{"formula": "ZnNi5", "sg": "P-62m", "xc": "PBEsol", "unit-cell volume (Z = 1) [Å³]": 64.46}
{"formula": "HfPtCuIn", "sg": "F-43m", "xc": "vdW-DF3-opt2", "cell volume (16 atoms) [Å³]": 270.0}
{"formula": "Ti6N", "sg": "P-31m", "xc": "MS-PBEl", "unit cell volume [Å³]": 108.8, "number of atoms in the cell": 7, "volume per atom [Å³]": 15.54}
{"formula": "Hf3Co4Al", "sg": "P4/mmm", "xc": "r2SCAN", "unit cell volume (Z = 1) [Å³]": 118.6, "volume per atom [Å³]": 14.82}